{"formula": "SrSiO3", "sg": "Pm-3m", "case": "O vacancy, in the growth that favours it most", "xc": "r²SCAN with HSE06 band edges", "remark": "further charges may be stable", "defect formation energy with EF halfway between the VBM and CBM [eV]": -0.44}
{"formula": "SrPb2O2Se", "sg": "P21/m", "case": "at 300 K", "xc": "r2SCAN meta-GGA", "median mean free path of heat-carrying phonons [nm]": 7.2, "v_median of heat-carrying phonons [km/s]": 1.5, "thermal-conductivity-weighted median phonon lifetime [ps]": 7.0}
{"formula": "Au5Ag4Zn4", "sg": "P-1", "case": "neutral Ag vacancy, 26-atom cell", "xc": "HSE06 hybrid DFT", "remark": "doubtful", "density of states within about 0.4 eV of the Fermi energy [states/eV per atom]": 0.273}
{"formula": "NdFe3(BO3)4", "sg": "R32", "xc": "HSE06 hybrid DFT", "high-frequency dielectric constant": 3.87, "optical refractive index": 1.97, "double refraction": 0.085, "reflectance in the transparent region below the gap": 0.106, "electronic part of the polarisability (αel) [Å³ per formula unit]": 23.8}
{"formula": "S substituting for C at the Mo(110)/4H-SiC(0001) interface", "case": "0.61×10¹⁴ atoms/cm²", "xc": "r2SCAN meta-GGA", "remark": "the reference site may not be converged; an idealized interface; this method failed its lab check on Si and Ge", "ΔE_seg from 4H-SiC [eV]": -3.50}
{"formula": "orthorhombic Nb3B4", "sg": "Immm, no. 71", "case": "300 K", "xc": "r2SCAN meta-GGA", "remark": "metallic, and in good metals electrons carry most of the heat; the lattice part leaves out scattering by electrons, so may be too high", "electronic thermal conductivity from the Wiedemann–Franz law at 300 K [W m⁻¹ K⁻¹]": 74, "lattice thermal conductivity (κl) along [100] [W m⁻¹ K⁻¹]": 100, "b-axis lattice thermal conductivity [W m⁻¹ K⁻¹]": 98, "lattice thermal conductivity κl in the c direction [W m⁻¹ K⁻¹]": 62, "experiment": "thermal conductivity = 20.5 W/(m K) (300 K)"}
{"formula": "Mn3Pt5", "sg": "Cmmm", "case": "(001) surface", "xc": "r2SCAN meta-GGA", "surface energy γ [J/m2]": 2.07}
{"formula": "tetragonal ZnGa2S4 (zinc thiogallate)", "sg": "P-42m, no. 111", "case": "self-localized electron", "xc": "r2SCAN meta-GGA", "remark": "no self-trapped carrier was found", "self-trapping energy [eV]": 0.00}
{"formula": "tetragonal Sr2TiTaO6", "sg": "I4/m, no. 87", "case": "(110) facet", "xc": "r²SCAN+D3", "surface energy γ [J/m2]": 1.58}
{"formula": "amorphous Ti0.39Hf0.37Zr0.24O2", "xc": "r²SCAN+rVV10", "remark": "a learned potential made the glass", "optical dielectric constant": 4.84, "static permittivity εs": 21.8}
{"formula": "monoclinic Ba2LaTaO6", "sg": "C2/m, no. 12", "case": "K_Ba", "xc": "DD-RSH-CAM", "(+/-) CTL above the VBM [eV]": 1.79, "(+/-) CTL below the CBM [eV]": 4.52}
{"formula": "hexagonal Ti4SnC2S", "sg": "P-6m2, no. 187", "xc": "r2SCAN meta-GGA", "magnitude of the S quadrupole coupling constant [MHz]": 3.70, "highest ν_NQR(S) [MHz]": 1.85}
{"formula": "MoRu4Ga3", "sg": "I4/mmm", "xc": "r2SCAN meta-GGA", "bulk modulus B [GPa]": 249}
{"formula": "tetragonal Sc3Ru2Ga", "sg": "P4/mmm, no. 123", "xc": "r2SCAN meta-GGA", "remark": "metallic, and in good metals electrons carry most of the heat", "electronic thermal conductivity from the Wiedemann–Franz law at 300 K [W m⁻¹ K⁻¹]": 70, "B/G": 2.05, "longitudinal elastic wave velocity (vl) [km/s]": 5.57, "shear-wave speed cs [km/s]": 3.03, "average elastic wave velocity vm [km/s]": 3.38, "Debye temperature TD [K]": 390, "κph,min [W m⁻¹ K⁻¹]": 0.97}
{"formula": "orthorhombic RbYMnTe3", "sg": "Cmcm, no. 63", "xc": "r²SCAN+rVV10 shifted to the HSE06 gap", "refractive index n (λ → ∞)": 2.52, "high-frequency dielectric constant": 6.34, "optical constant n at 589 nm": 2.85, "Δn (long-wavelength limit)": 0.216, "birefringence at 589 nm": 0.419, "photon energy hν at the 1 per micron onset of direct absorption [eV]": 2.46}
{"formula": "AlSiP", "sg": "R3m", "case": "+1.5% biaxial strain in the (11-20) plane", "xc": "r2SCAN meta-GGA", "cell volume per atom [Å³ per atom]": 20.9}